CuSb2Zn in Amm2; DFT-r2SCAN; distance to the convex hull: 129 meV per atom; E_coh per atom: 2.56 eV/atom; D(E_F): 0.29 per eV per atom; γ_band: 2.76 mJ/(mol K²); ρ_calc: 6.95 g cm⁻³; ΔE_f with SOC: 0.058 eV/atom
Ca3N3Rh in P6_3/m; DFT-r2SCAN; distance to the convex hull: 53 meV per atom; E_coh per atom: 4.47 eV/atom; D(E_F): 0.53 per eV per atom; γ_band: 8.68 mJ/(mol K²); ρ_calc: 3.87 g cm⁻³
MgCo2Al9 in P6/mmm; DFT-r2SCAN; distance to the convex hull: 55 meV per atom; E_coh per atom: 3.83 eV/atom; D(E_F): 0.27 per eV per atom; γ_band: 7.6 mJ/(mol K²); ρ_calc: 3.21 g cm⁻³
CuPd4Y5 in P4/mmm; DFT-r2SCAN; distance to the convex hull: 36 meV per atom; E_coh per atom: 4.84 eV/atom; D(E_F): 0.61 per eV per atom; γ_band: 14.4 mJ/(mol K²); ρ_calc: 7.28 g cm⁻³
Al14V in P4_2/mnm; DFT-r2SCAN; distance to the convex hull: 93 meV per atom; E_coh per atom: 3.66 eV/atom; D(E_F): 0.42 per eV per atom; γ_band: 14.8 mJ/(mol K²); ρ_calc: 2.99 g cm⁻³
ScPt7P2 in I4/mmm; DFT-r2SCAN; distance to the convex hull: 61 meV per atom; E_coh per atom: 5.78 eV/atom; D(E_F): 0.25 per eV per atom; γ_band: 5.8 mJ/(mol K²); ρ_calc: 15.72 g cm⁻³; ΔE_f with SOC: -0.685 eV/atom
Al2ScY in P4/mmm; DFT-r2SCAN; distance to the convex hull: 35 meV per atom; E_coh per atom: 4.28 eV/atom; D(E_F): 0.39 per eV per atom; γ_band: 3.64 mJ/(mol K²); ρ_calc: 3.67 g cm⁻³
Ba4Pt2I in R-3m; r²SCAN+rVV10; distance to the convex hull: 0.0 meV per atom; E_coh per atom: 4.27 eV/atom; D(E_F): 0.45 per eV per atom; γ_band: 7.42 mJ/(mol K²); ρ_calc: 6.23 g cm⁻³; ΔE_f with SOC: -0.998 eV/atom
Au3Sr5 in I4/mcm; DFT-r2SCAN; distance to the convex hull: 11 meV per atom; E_coh per atom: 3.05 eV/atom; D(E_F): 0.56 per eV per atom; γ_band: 10.56 mJ/(mol K²); ρ_calc: 6.41 g cm⁻³; ΔE_f with SOC: -0.648 eV/atom
Ni3RhSe6 in R3; DFT-r2SCAN; distance to the convex hull: 62 meV per atom; E_coh per atom: 3.81 eV/atom; D(E_F): 0.33 per eV per atom; γ_band: 7.7 mJ/(mol K²); ρ_calc: 6.99 g cm⁻³
AsGeTi in P4/nmm; DFT-r2SCAN; distance to the convex hull: 129 meV per atom; E_coh per atom: 4.39 eV/atom; D(E_F): 0.35 per eV per atom; γ_band: 2.46 mJ/(mol K²); ρ_calc: 6.52 g cm⁻³
GdSn6V6 in P6/mmm; DFT-r2SCAN; distance to the convex hull: 0.0 meV per atom; E_coh per atom: 4.25 eV/atom; D(E_F): 0.45 per eV per atom; γ_band: 13.8 mJ/(mol K²); ρ_calc: 7.83 g cm⁻³; ΔE_f with SOC: -0.275 eV/atom
Cl7CrCs3 in P2_1/c; r²SCAN+U+rVV10; distance to the convex hull: 71 meV per atom; D(E_F): 0.53 per eV per atom; γ_band: 13.6 mJ/(mol K²); ρ_calc: 3.44 g cm⁻³
Rb3ScTe6Th2 in C2/m; r²SCAN+rVV10; distance to the convex hull: 32 meV per atom; E_coh per atom: 4.27 eV/atom; D(E_F): 0.58 per eV per atom; γ_band: 16.3 mJ/(mol K²); ρ_calc: 5.81 g cm⁻³; ΔE_f with SOC: -1.397 eV/atom
BaPt2SnZn in I-4m2; DFT-r2SCAN; distance to the convex hull: 89 meV per atom; E_coh per atom: 4.37 eV/atom; D(E_F): 0.51 per eV per atom; γ_band: 6.00 mJ/(mol K²); ρ_calc: 10.4 g cm⁻³; ΔE_f with SOC: -0.713 eV/atom
In4Ir2Sc5 in Pbam; DFT-r2SCAN; distance to the convex hull: 0.0 meV per atom; E_coh per atom: 4.78 eV/atom; D(E_F): 0.44 per eV per atom; γ_band: 11.4 mJ/(mol K²); ρ_calc: 7.88 g cm⁻³; ΔE_f with SOC: -0.776 eV/atom
Ba3Bi2Pd4 in C2/m; r²SCAN+rVV10; distance to the convex hull: 50 meV per atom; E_coh per atom: 4.02 eV/atom; D(E_F): 0.21 per eV per atom; γ_band: 4.50 mJ/(mol K²); ρ_calc: 8.36 g cm⁻³; ΔE_f with SOC: -0.708 eV/atom
BaGe2NiPt in I-4m2; DFT-r2SCAN; distance to the convex hull: 100 meV per atom; E_coh per atom: 4.64 eV/atom; D(E_F): 0.57 per eV per atom; γ_band: 6.75 mJ/(mol K²); ρ_calc: 8.29 g cm⁻³; ΔE_f with SOC: -0.607 eV/atom
Al2Cu5Si in I4/mmm; DFT-r2SCAN; distance to the convex hull: 105 meV per atom; E_coh per atom: 4.00 eV/atom; D(E_F): 0.27 per eV per atom; γ_band: 5.20 mJ/(mol K²); ρ_calc: 6.71 g cm⁻³
Ag2GaSnTe4 in Fmm2; r²SCAN+rVV10; distance to the convex hull: 85 meV per atom; E_coh per atom: 3.03 eV/atom; D(E_F): 0.24 per eV per atom; γ_band: 4.48 mJ/(mol K²); ρ_calc: 5.86 g cm⁻³; ΔE_f with SOC: -0.164 eV/atom
AuPd6V2 in C2/m; DFT-r2SCAN; distance to the convex hull: 10 meV per atom; E_coh per atom: 4.40 eV/atom; D(E_F): 0.68 per eV per atom; γ_band: 14.31 mJ/(mol K²); ρ_calc: 11.59 g cm⁻³; ΔE_f with SOC: -0.251 eV/atom
NbV2WMo5 in Cmc21; DFT-r2SCAN; distance to the convex hull: 44 meV per atom; E_coh per atom: 5.85 eV/atom; D(E_F): 0.54 per eV per atom; γ_band: 11.43 mJ/(mol K²); ρ_calc: 10.32 g cm⁻³; ΔE_f with SOC: -0.076 eV/atom
IrNb6Rh in Pm-3; DFT-r2SCAN; distance to the convex hull: 0.0 meV per atom; E_coh per atom: 6.80 eV/atom; D(E_F): 0.55 per eV per atom; γ_band: 10.40 mJ/(mol K²); ρ_calc: 10.37 g cm⁻³; ΔE_f with SOC: -0.407 eV/atom
Co3Pd5 in P4/mmm; DFT-r2SCAN; distance to the convex hull: 23 meV per atom; E_coh per atom: 4.34 eV/atom; D(E_F): 0.79 per eV per atom; γ_band: 14.88 mJ/(mol K²); ρ_calc: 10.81 g cm⁻³